First-principles data

According to r2SCAN+rVV10, YAl3Se6 (space group C2/c) has a magnetic moment of 0.0 Bohr magnetons per atom.

At the HSE level, Ca2LiNSe (space group #123) (on the lattice of LiCa2NTe) shows a calculated band gap of 1.9 eV.

At the PBEsol, with HSE06's band energies level, BeZnO2 (space group #33) (carriers: electrons) shows a best-axis electron mobility from a full-matrix-element calculation of 200 cm² V⁻¹ s⁻¹, a weighted electron mobility μ(m*_DOS/m_e)^(3/2) of 46 cm² V⁻¹ s⁻¹, an electron transport relaxation time τ_e of 42 fs, a thermopower magnitude at an electron density of 10¹⁸ cm⁻³ from the same model of 330 μV/K, an acoustic-mode share of the resistance to electron transport, to the nearest 5 percent of 15 % and a m*_DOS (electrons, HSE06 bands) of 0.40 m0.

At the HSE level, LaBaBS4 (space group #11) shows a calculated min. direct gap of 3.25 eV and a calculated band gap with SOC of 3.09 eV.

According to r²SCAN, Ni9Mn2Sb (space group #123) has a shear modulus G of 90.9 GPa, an E of 234 GPa, a ν of 0.29, a calculated density of 9.01 g/cc, a bulk modulus of 184 GPa and a universal anisotropy factor A_U of 0.66.

At the r2SCAN+U level, PuK3Cl6 (space group #148) shows a magnetic moment of 0.5 Bohr magnetons per atom.

At the r²SCAN level, CaSc2Au4Al (space group R-3m) shows an E_f of -0.8 eV/atom.

At the SOGGA level, Ba2SbBr (space group #123) shows an elastic stiffness c33 of 92.13 GPa, an elastic stiffness c44 of 9.07 GPa, a polycrystalline Poisson's ratio ν (Hill average) of 0.264, a v_L (polycrystal) of 3.148 km/s, a transverse wave speed c_T in a polycrystalline solid of 1.782 km/s and a Debye temperature from elastic wave velocities of 173.6 K.

According to vdW-DF3-opt2, 2H-tantalum disulphide has a calculated density of 7.17 g/cc, an energy above the convex hull of competing phases of -7 meV per atom and a Fermi-level density of states of 0.79 per eV per atom. When it is measured, the density is 6.86 g/cm³ (hexagonal).

According to r²SCAN, Ni9GaSn2 (space group P4/mmm) has a 5s-projected electron count per Sn site in the occupied bands of 1.5, a Sn 5s-band center vs. E_F (occupied states) of -8.50 eV, a 5p-projected electron count per Sn site in the occupied bands of 2.9 and a Sn 5p-band center vs. E_F (occupied states) of -4.55 eV.

According to GGA-PBEsol, ordered ZnS0.2Te0.8 (space group #44) has a frequency of the lowest Γ-point optical mode (negative values denote imaginary frequencies) of 43.37 cm⁻¹.

According to GGA-PBEsol, TaBa2O4 (space group #139) (at 2 GPa) has a frequency of the lowest Γ-point optical mode (negative values denote imaginary frequencies) of 94.76 cm⁻¹.

According to DFT-LDA, Ni_Hf^{×} in Al2Ni3PdHf2 (space group #115) (32-atom cell) has a DOS within ~0.4 eV of E_F of 0.637 states/eV per atom.

At the r2SCAN+rVV10 with HSE06 band edges level, Pm-3m TbHg(100) on top of P6_3mc InN(10-10) (remark: this method failed a lab check: a barrier's change between two metals on one substrate; 4f levels left out) shows an electron Schottky barrier of -1.15 eV and a hole Schottky barrier of 1.83 eV.

At the r2SCAN+rVV10 with HSE06 band edges level, a film of P4/nmm PbBrF(001) on P-3m1 BaMg2Sb2(0001) shows a valence band step from BaMg2Sb2 to PbBrF of -3.51 eV and a conduction band step from BaMg2Sb2 to PbBrF of -1.41 eV.

According to HSE06+BSE, C6H8O4 (space group P1) (+1.2% biaxial strain in the (010) plane) has a lowest direct exciton binding energy of 2.456 eV.

According to MACE-MPA-0 (machine-learned potential), AlNb2TiC2 (space group #194) has a B_0 of 222 GPa.

According to r²SCAN, Ga2Si2O7 (space group #14) (at 600 K) has a wavenumber below which vibrational modes carry 50% of the heat current of 67 cm⁻¹ and a wavenumber below which vibrational modes carry 90% of the heat current of 205 cm⁻¹.

At the r2SCAN+rVV10 level, BiSb3 (space group #166) shows a reflectance at 450 nm of 77 %, a reflectance at 550 nm of 73 %, a reflectance at 633 nm of 68 % and a reflectance at 650 nm of 68 %.

According to r2SCAN+U, weberite FeNiNa2F7 (remark: has imaginary modes; without LO-TO splitting) has a highest phonon wavenumber at q = 0 (without LO–TO splitting) of 582 cm⁻¹.

At the r2SCAN+U+rVV10 level, Co2KCl6 (space group #15) shows a hull distance of 146 meV per atom and a calculated density of 2.42 g/cc.

According to r²SCAN, LiVF6 (space group Fm-3m) has a mean atomic volume of 14 A^3/atom.

According to DFT-LDA, InTa3 (space group #123) has a DOS within ~0.2 eV of E_F of 0.535 states/eV per atom and a mean Fermi velocity ⟨v_F⟩ of 3.727 10⁵ m/s.

At the r²SCAN level, Sc14Rb4Se14S7 (space group #12) shows a shear modulus G of 29 GPa and an E of 72 GPa.

At the r2SCAN+U level, Ni13Zn3O16 (space group #123) shows a magnetic moment of 0.0 Bohr magnetons per atom.

At the r²SCAN level, La2IrPt3Sb4 (space group P-4m2) shows a Bader partial charge averaged over La sites of 1.64 e, a Bader partial charge averaged over Ir sites of -1.07 e, a Bader partial charge averaged over Pt sites of -1.16 e and a Bader partial charge averaged over Sb sites of 0.32 e.

At the LAK level, ScTe (space group P63/mmc) (+2% biaxial strain in the (0001) plane) shows a DOS within ~0.2 eV of E_F of 0.662 states/eV per atom, a total energy per atom referenced to zero strain of 4.856 meV per atom and an avg. in-plane stress (+ = tension) of 1.597 GPa.

At the r²SCAN level, SnTiHf (space group #189) shows a main component V_zz of the EFG tensor at Hf of 9.19 ×10²¹ V/m², a Hf quadrupolar asymmetry parameter η_Q of 0.80, an absolute value of eQV_zz/h at the hafnium nucleus of 749 MHz, a highest Hf NQR frequency of 149 MHz, a main component V_zz of the EFG tensor at Ti of 1.48 ×10²¹ V/m² and a Ti quadrupolar asymmetry parameter η_Q of 0.57.

At the r2SCAN on a learned potential's paths level, oxygen vacancy migration in Ti8BiO7 (space group #65) (path: the easiest) shows a migration energy of 1.59 eV.

According to r²SCAN, Sr4AuN (space group I41/a) has a reflectance at 450 nm of 32 %, a reflectance at 550 nm of 33 %, a reflectance at 633 nm of 42 % and a reflectance at 650 nm of 43 %.

At the HSE06 with spin–orbit coupling level, hole carriers in C6H3KN2O4 (space group #9) (remark: The holes are so heavy that they may hop rather than move in bands, which the calculation assumes) shows a S at carrier concentration 1e+18 cm⁻³ and T = 300 K of 739 μV/K, a S at carrier concentration 1e+19 cm⁻³ and T = 300 K of 541 μV/K, a S at carrier concentration 1e+20 cm⁻³ and T = 300 K of 343 μV/K and a S at carrier concentration 1e+21 cm⁻³ and T = 300 K of 146 μV/K.

According to a dielectric-dependent hybrid with spin–orbit coupling, the junction between NaSbO3 and PbTi0.75Ge0.25O3, pseudomorphic on CaTi0.75Ge0.25O3(001) (remark: this method failed a lab check: barrier for electrons) has a conduction band step from NaSbO3 to PbTi0.75Ge0.25O3 of 0.698 eV.